With r2SCAN+U, we obtain for Sr₂Mn₂SnO₈ [C2/m] (T = 300 K) a lattice thermal conductivity of 11 W/(m K), an isotopically pure lattice thermal conductivity of 11 W/(m K), a lattice thermal conductivity in 100 nm grains of 6.5 W/(m K), a lattice thermal diffusivity of 4.7 mm²/s, an isochoric heat capacity of 2.37 MJ/(m³ K) and a heat capacity weighted anharmonic linewidth percent of frequency of 1.1.
Calculations on BiMnSbO₆ [P-31c] (T = 300 K) with r2SCAN+U yield a lattice thermal conductivity of 5.7 W/(m K), an isotopically pure lattice thermal conductivity of 5.7 W/(m K), a lattice thermal conductivity in 100 nm grains of 4.3 W/(m K), a lattice thermal diffusivity of 2.3 mm²/s, an isochoric heat capacity of 2.46 MJ/(m³ K) and a heat capacity weighted anharmonic linewidth percent of frequency of 1.1.
With r2SCAN+rVV10, we obtain for ordered CaTe₀.₂Se₀.₈ [I4/m] (T = 600 K) a lattice thermal conductivity (a) of 3.8 W/(m K), a lattice thermal conductivity (b) of 3.8 W/(m K) and a lattice thermal conductivity (c) of 4.3 W/(m K).
With r2SCAN, we obtain for NaSi [C2/c] (T = 300 K) a lattice thermal conductivity of 0.72 W/(m K), an isotopically pure lattice thermal conductivity of 0.72 W/(m K), a lattice thermal conductivity in 100 nm grains of 0.68 W/(m K), a lattice thermal diffusivity of 0.45 mm²/s, an isochoric heat capacity of 1.60 MJ/(m³ K) and a heat capacity weighted anharmonic linewidth percent of frequency of 8.0.
Calculations on K3CeY2Se6 [C2/m] (at 300 K) with r2SCAN+rVV10 yield a lattice thermal conductivity of 3.5 W/(m K), an isotopically pure lattice thermal conductivity of 3.6 W/(m K), a lattice thermal conductivity in 100 nm grains of 2.7 W/(m K), a lattice thermal diffusivity of 2.6 mm²/s, an isochoric heat capacity of 1.36 MJ/(m³ K) and a heat capacity weighted anharmonic linewidth percent of frequency of 1.1.
Calculations on BaVTeO6 [P-31c] (at 300 K) with r2SCAN yield a lattice thermal conductivity of 3.9 W/(m K), an isotopically pure lattice thermal conductivity of 3.9 W/(m K), a lattice thermal conductivity in 100 nm grains of 3.0 W/(m K), a lattice thermal diffusivity of 1.8 mm²/s, an isochoric heat capacity of 2.09 MJ/(m³ K) and a heat capacity weighted anharmonic linewidth percent of frequency of 2.5.
With r2SCAN, we obtain for Nb₂Co₂GaSb [I-42d] (T = 600 K) a lattice thermal conductivity (a) of 9.3 W/(m K), a lattice thermal conductivity (b) of 9.3 W/(m K) and a lattice thermal conductivity (c) of 8.6 W/(m K).
With r2SCAN, we obtain for Ce₃AlVS₇ [P6₃] (T = 600 K) a lattice thermal conductivity (a) of 0.89 W/(m K), a lattice thermal conductivity (b) of 0.89 W/(m K) and a lattice thermal conductivity (c) of 1.4 W/(m K).
With r2SCAN, we obtain for Ba5(PO4)3Br [P63/m] (at 300 K) a lattice thermal conductivity (a) of 0.99 W/(m K), a lattice thermal conductivity (b) of 0.99 W/(m K) and a lattice thermal conductivity (c) of 1.2 W/(m K).
Calculations on ordered CdSe₀.₅S₀.₅ [I-42d] (T = 300 K) with r2SCAN+rVV10 yield a lattice thermal conductivity (a) of 6.1 W/(m K), a lattice thermal conductivity (b) of 6.1 W/(m K) and a lattice thermal conductivity (c) of 6.2 W/(m K).
With r2SCAN, we obtain for 2H-CuInO₂ [P6₃/mmc] (T = 300 K) a lattice thermal conductivity (a) of 25 W/(m K), a lattice thermal conductivity (b) of 25 W/(m K) and a lattice thermal conductivity (c) of 41 W/(m K).
With r2SCAN+rVV10, we obtain for Tl₂CdGeTe₄ [I-42m] (T = 300 K) a lattice thermal conductivity (a) of 0.25 W/(m K), a lattice thermal conductivity (b) of 0.25 W/(m K) and a lattice thermal conductivity (c) of 0.59 W/(m K).